Simulation summary

Q: What does r2SCAN meta-GGA give for Ag2MgGeS4 (I-42m, no. 121)?
A: The volume of the conventional unit cell is 358.2 Å³ and the number of formula units Z is 2.

Task: estimate the HSE06 hybrid DFT result for chalcopyrite lithium gallium ditelluride.
Answer: unit cell volume 480.6 Å³, number of atoms in the cell 16 and volume per atom 30.04 Å³

Task: estimate the r2SCAN meta-GGA result for Zn3MoO6 (P1, no. 1).
Answer: unit cell volume (Z = 8) 934.4 Å³ and volume per atom 11.68 Å³

Task: estimate the PET-MAD-S 1.6 (machine-learned potential) result for rocksalt yttrium monotelluride.
Answer: unit-cell volume (8 atoms) 233.0 Å³